First-principles data

| Compound | Space group | Theory | Result |
|---|---|---|---|
| Cs₄SrF₆ | R-3c, No. 167 | r2SCAN | electron mass (in the ab plane) 0.51 m_e; electron mass (along c) 0.55 m_e |
| LiGa4I5 | I4 | r2SCAN+rVV10 | electron mass (in the ab plane) 0.38 m_e; electron mass (along c) 0.28 m_e |
| ordered W₀.₅Mo₀.₅O₂ | Cmmm, No. 65 | r2SCAN+U | electron mass (along a) 0.34 m_e; electron mass (along c) 0.50 m_e; electron mass (along b) 30 m_e |
| AgZr₂(PO₄)₃ (silver zirconium phosphate) | R-3c, No. 167 | r2SCAN | electron mass (in the ab plane) 6.4 m_e; electron mass (along c) 3.3 m_e |
| Ba₃Ti₂₀O₄₀ | C2/m, No. 12 | r2SCAN+U | electron mass (along b) 8.9 m_e; electron mass (at 20° from a) 10 m_e; electron mass (at 20° from the normal to the ab plane) 26 m_e |
| Li₃PaSe₄ | P2/c, No. 13 | r2SCAN | electron mass (at 8° from c) 15 m_e; electron mass (at 8° from the normal to the bc plane) 22 m_e |
| kesterite Cu₂BeSnSe₄ | - | r2SCAN | electron mass (in the ab plane) 0.13 m_e; electron mass (along c) 0.15 m_e |
| Mg₃Ta₂O₈ | Cmce, No. 64 | r2SCAN | electron mass (along a) 0.43 m_e; electron mass (along c) 0.50 m_e; electron mass (along b) 0.66 m_e |
| double perovskite Ca₂LaNbO₆ | - | r2SCAN | electron mass (along b) 1.3 m_e; electron mass (at 12° from [10−1]) 1.4 m_e; electron mass (at 24° from the normal to the ab plane) 1.7 m_e |
| C₁₈H₁₇NO | P-1, No. 2 | r2SCAN+rVV10 | electron mass (at 18° from a) 1.1 m_e; electron mass (at 18° from the normal to the ab plane) 11 m_e; electron mass (at 2° from the normal to the ac plane) 15 m_e |
| trigonal Mn₃B₇O₁₃F boracite | - | r2SCAN+U | electron mass (in the ab plane) 0.91 m_e; electron mass (along c) 0.93 m_e |
| Pb₂PdO₆ | Pnnm, No. 58 | r2SCAN | electron mass (along c) 0.32 m_e; electron mass (along a) 0.33 m_e; electron mass (along b) 0.55 m_e |
| C₇H₁₁LaN₁₀O₆ | I2₁2₁2₁, No. 24 | r2SCAN+rVV10 | electron mass (along a) 5.9 m_e |
| monoclinic lanthanum dititanate | - | r2SCAN | electron mass (along a) 0.99 m_e; electron mass (along b) 3.0 m_e; electron mass (normal to the ab plane) 12 m_e |
| CdAu₂O₄ | I4₁/a, No. 88 | r2SCAN | electron mass (in the ab plane) 2.5 m_e; electron mass (along c) 5.1 m_e |
| NiZrF₆ | R-3, No. 148 | r2SCAN+U | electron mass (in the ab plane) 33 m_e; electron mass (along c) 26 m_e |
| YCu3Se3 | R-3 | r2SCAN | electron mass (in the ab plane) 0.84 m_e; electron mass (along c) 0.92 m_e |
| Ba₃Se₂Br₂ | C2/m, No. 12 | r2SCAN+rVV10 | electron mass (along b) 0.38 m_e; electron mass (at 7° from a) 0.61 m_e; electron mass (at 7° from the normal to the ab plane) 5.2 m_e |
| AgBi₂CuSe₄ | Pmn2₁, No. 31 | r2SCAN+rVV10 | electron mass (along a) 0.37 m_e; electron mass (along b) 0.87 m_e; electron mass (along c) 2.0 m_e |
| Li₃Ni₃MnO₈ | P-1, No. 2 | r2SCAN+U | electron mass (at 6° from b) 2.1 m_e; electron mass (at 20° from the normal to the ab plane) 14 m_e; electron mass (at 15° from the normal to the bc plane) 24 m_e |
| Gd₄Zr₃O₁₂ | P1, No. 1 | r2SCAN | electron mass (at 18° from a) 2.0 m_e; electron mass (at 37° from b) 2.9 m_e; electron mass (at 26° from the normal to the ab plane) 8.2 m_e |
| NaHgAlCl4 | P21/m | r2SCAN+rVV10 | electron mass (at 13° from [10−1]) 0.45 m_e; electron mass (at 4° from [101]) 0.57 m_e; electron mass (along b) 1.1 m_e |
| C₉H₁₂N₄O | P2₁, No. 4 | r2SCAN+rVV10 | electron mass (along b) 2.4 m_e; electron mass (at 12° from [10−1]) 8.6 m_e; electron mass (at 3° from [101]) 30 m_e |
| In₄AtBr₃ | Cmmm, No. 65 | r2SCAN+rVV10 | electron mass (along a) 0.28 m_e; electron mass (along b) 0.30 m_e; electron mass (along c) 0.33 m_e |